Computed values

crystal	space group	method	remark	result
SnWS$_2$Te$_2$	P3m1, No. 156	rVV10	-	volume of the conventional unit cell (6 atoms) 155.6 Å³; volume per atom 25.94 Å³
ordered AlSe$_{0.75}$S$_{0.25}$	P3m1, No. 156	PBE+D3(BJ)	-	cell volume V (8 atoms) 190.0 Å³
YMnNi$_4$	F$\bar{4}$3m, No. 216	rMS-RPBEl	-	cell volume V (Z = 4) 329.2 Å³; volume per atom 13.72 Å³
Ni$_5$As	C2/m, No. 12	DFT (r2SCAN)	-	unit cell volume (24 atoms) 264.4 Å³
YHfCu$_4$	P4/mmm, No. 123	PET-OMAD-S (machine-learned potential)	-	cell volume 94.21 Å³; number of formula units Z 1; volume per atom 15.70 Å³
MgAgCd$_2$Te$_4$	Ama2, No. 40	DFT (r2SCAN)	-	unit cell volume (32 atoms) 1085 Å³
Nb$_4$W	I4/m, No. 87	rev-vdW-DF2	-	unit-cell volume (Z = 2) 173.9 Å³
CrHgTe$_4$	P2/m, No. 10	DFT-PBEsol	-	cell volume V (Z = 1) 164.7 Å³
Ba$_3$Rh$_2$In$_3$	Cmcm, No. 63	DFT (r2SCAN)	-	unit cell volume (Z = 4) 971.2 Å³; volume per atom 30.35 Å³
Ba2BiTaS6	Fm-3m	MACE-MPA-0 (machine-learned potential)	-	volume of the unit cell (40 atoms) 1103 Å³
Ba$_2$CuMgFe$_2$F$_{14}$	C2/c, No. 15	r2SCAN+U	-	volume of the unit cell (80 atoms) 1048 Å³
Hf2TiZrO8	Amm2	AM05	-	volume of the conventional unit cell (24 atoms) 257.7 Å³
Y$_3$SiTe$_6$	Cccm, No. 66	DFT (r2SCAN)	-	unit cell volume 2778 Å³; number of atoms in the cell 80
La$_2$S$_2$Te	Immm, No. 71	DFT (r2SCAN)	-	unit cell volume 361.0 Å³; number of formula units Z 2; volume per atom 36.10 Å³
RbYSe$_2$	R$\bar{3}$m, No. 166	DFT (r2SCAN)	-	unit cell volume (hexagonal axes, 12 atoms) 368.8 Å³
titanium pyroarsenate	C2/c, No. 15	DFT (r2SCAN)	-	cell volume V (Z = 4) 505.2 Å³
CuNiO2	C2/m	r2SCAN+U	-	cell volume 76.80 Å³; number of atoms in the cell 8; volume per atom 9.600 Å³
CsCdInCl$_6$	P312, No. 149	optPBE-vdW	-	unit cell volume (9 atoms) 305.7 Å³
CsCrP$_2$S$_7$	C2, No. 5	DFT-PBE	-	cell volume 605.4 Å³; number of atoms in the cell 22; volume per atom 27.52 Å³
Ta2V6Pd	Immm	DFT (r2SCAN)	-	unit-cell volume 259.9 Å³; number of formula units Z 2; volume per atom 14.44 Å³
CaFe$_2$Te$_4$	Imma, No. 74	MACE-MPA-0 (machine-learned potential)	doubtful: it relaxed to a cell whose proportions differ from the given one's by over 8%	unit cell volume (Z = 4) 797.2 Å³
TaAlB$_4$	Pmmm, No. 47	DFT-PBE	-	unit cell volume (6 atoms) 53.19 Å³
Sc$_3$CuAl$_3$Ge$_2$	P$\bar{6}$2m, No. 189	AM05	-	volume of the unit cell 151.9 Å³; number of formula units Z 1
ordered Sn$_{0.75}$Ge$_{0.25}$O$_2$	Immm, No. 71	optB88-vdW	-	cell volume V (24 atoms) 282.6 Å³